1. Nb2FeIr3 (Cmmm): PBEsol longitudinal speed of sound in a polycrystal 5.604 km/s, transverse speed of sound in a polycrystal 3.058 km/s, elastic Debye temperature 417.4 K
2. In2Ga3AlNP5 (Cm): PBEsol longitudinal speed of sound in a polycrystal 5.731 km/s, transverse speed of sound in a polycrystal 3.187 km/s, elastic Debye temperature 388.7 K
3. TiVCr4 (F-43m): MACE-MPA-0 (machine-learned potential) longitudinal speed of sound in a polycrystal 6.359 km/s, transverse speed of sound in a polycrystal 3.047 km/s, elastic Debye temperature 432.9 K